r2SCAN predicts that a (110)-oriented cubic Hf3Si surface (Pm-3m) (outermost layer half a plane of Hf, subsurface HfSi) has a mean in-plane tensile surface stress of 2.7 N/m.
r2SCAN gives a (110)-oriented Heusler Cu2InSm surface (outermost layer Cu2InSm, subsurface Cu2InSm) a mean in-plane tensile surface stress of 1.9 N/m.
r2SCAN gives a (100)-oriented monoclinic La5Ru2 surface (C2/c) (outermost layer La, subsurface Ru) a mean in-plane tensile surface stress of 0.3 N/m.
r2SCAN gives a (10-10)-oriented hexagonal AuInTm surface (P-62m) (outermost layer half a plane of AuInTm, subsurface In) a mean in-plane tensile surface stress of 1.3 N/m.
r2SCAN predicts that the (001) surface of Ca5InAl2 (I4/mcm) (ending in half a plane of In over 2 Ca) has a mean in-plane tensile surface stress of -0.2 N/m.
r2SCAN predicts that a (001)-oriented orthorhombic BaGe surface (Cmcm) (outermost layer BaGe, subsurface BaGe) has a mean in-plane tensile surface stress of 0.9 N/m.
r²SCAN+rVV10 gives a (010)-oriented monoclinic CHgN2 surface (P21/c) (outermost layer CN2, subsurface Hg) a mean in-plane tensile surface stress of 0.7 N/m.
r²SCAN+rVV10 predicts that a (1-10)-oriented triclinic Nb2S9 surface (P-1) (outermost layer S, subsurface S and 2 S) has a mean in-plane tensile surface stress of 0.1 N/m.
r2SCAN predicts that a (101)-oriented tetragonal Al4La surface (I4/mmm) (outermost layer half a plane of La, subsurface Al) has a mean in-plane tensile surface stress of 0.8 N/m.
r2SCAN predicts that a (110)-oriented thiospinel FeS4Sc2 surface (outermost layer half a plane of ScS2, subsurface FeScS2) has a mean in-plane tensile surface stress of 0.5 N/m.
r2SCAN gives the (100) surface of CmPt2 (Fd-3m) (ending in half a plane of Cm over 2 Pt) a mean in-plane tensile surface stress of 1.2 N/m.
r²SCAN+rVV10 gives a (001)-oriented monoclinic BiCaCuSe3 surface (P21/m) (outermost layer Se, subsurface BiSe) a mean in-plane tensile surface stress of 1.5 N/m.
r2SCAN gives a (100)-oriented cubic AsRuTa surface (F-43m) (outermost layer half a plane of Ru, subsurface TaAs) a mean in-plane tensile surface stress of 3.2 N/m.
r2SCAN predicts that a (10-11)-oriented rhombohedral Ga2IrSc4Zn surface (R-3m) (outermost layer half a plane of Zn, subsurface Sc) has a mean in-plane tensile surface stress of 1.2 N/m.
r2SCAN gives a (101)-oriented tetragonal BTa2 surface (I4/mcm) (outermost layer Ta, subsurface B) a mean in-plane tensile surface stress of 3.6 N/m.
r2SCAN gives a (131)-oriented monoclinic Sc3Se2Si surface (C2/c) (outermost layer Sc3Se2Si, subsurface Sc3Se2Si) a mean in-plane tensile surface stress of 1.6 N/m.
r2SCAN predicts that a (10-10)-oriented hexagonal AlNdNi surface (P-62m) (outermost layer Nd, subsurface Ni) has a mean in-plane tensile surface stress of 1.0 N/m.
r2SCAN gives a (131)-oriented orthorhombic CuGe2Pr surface (Cmcm) (outermost layer Cu, subsurface Ge) a mean in-plane tensile surface stress of 2.0 N/m.
r2SCAN predicts that a (101)-oriented tetragonal B2Ir2Zn surface (I4/mmm) (outermost layer half a plane of Zn, subsurface B) has a mean in-plane tensile surface stress of 3.3 N/m.
r2SCAN gives a (001)-oriented monoclinic CaCu surface (P21/m) (outermost layer Ca, subsurface Cu) a mean in-plane tensile surface stress of 0.9 N/m.
r2SCAN gives a (001)-oriented tetragonal CaNNiSi surface (P4/nmm) (outermost layer CaN, subsurface Si) a mean in-plane tensile surface stress of 2.2 N/m.
r2SCAN predicts that a (10-11)-oriented rhombohedral Co2NiV surface (R-3m) (outermost layer half a plane of Ni, subsurface 2 Co) has a mean in-plane tensile surface stress of 1.6 N/m.
r2SCAN predicts that the (001) surface of Os4Al13 (C2/m) (ending in Al over Al and Al) has a mean in-plane tensile surface stress of 1.2 N/m.
r2SCAN predicts that a (100)-oriented orthorhombic S3Y2 surface (Pnma) (outermost layer S, subsurface Y and S) has a mean in-plane tensile surface stress of 0.1 N/m.